SrB2PtO6 [R-3], at 4 GPa; r²SCAN; static dielectric constant ε0: 8.1
CGeLa2O7 [P-1, #2]; r²SCAN; static dielectric constant ε0: 14.2
Cr3La2MoO12Sr2 [C2/m, #12]; r2SCAN+U and HSE06; static dielectric constant ε0: 23.0
HoBi2O4Br [P4/mmm]; r²SCAN; static dielectric constant ε0: 23.4
Hg2GeO4 [Fddd]; r²SCAN; static dielectric constant ε0: 10.6
H2SeSr2 [I4/mmm, #139], +2.25% shear strain between [110] and [001]; GGA-PBEsol; static dielectric constant ε0: 12.7
NH4FePO4·H2O [Pc, #7]; r2SCAN+U+rVV10 and HSE06; static dielectric constant ε0: 7.3
eulytine-type Bi4Ge3O12; PBE+D3; static dielectric constant ε0: 17.0 [expt.: static permittivity 16 (eulytine, single crystal)]
HgCN2 [R-3m]; GGA-PBEsol (remark: doubtful); static dielectric constant ε0: 20.0
BaSm2ZnO5 [Pnma]; GGA-PBEsol; static dielectric constant ε0: 23.9 [expt.: static permittivity 18.5 (ceramic, microwave frequency (GHz))]
Rb2Se2 [P-62m, #189]; r2SCAN and r2SCAN+rVV10; static dielectric constant ε0: 5.4
RbB5O6(OH)4·2H2O [Aea2, #41]; r2SCAN and r2SCAN+rVV10; static dielectric constant ε0: 4.2
Mg2O6ScW [P1, #1]; r2SCAN+U and HSE06; static dielectric constant ε0: 17.8
HRbS [Cmcm, #63], -1% biaxial strain in the (001) plane; r²SCAN; static dielectric constant ε0: 5.7
FeGaO4Zn [Imma, #74]; r2SCAN+U and HSE06; static dielectric constant ε0: 12.5
AlO8W3 [P-1, #2]; r2SCAN+U and PBEsol+U; static dielectric constant ε0: 17.2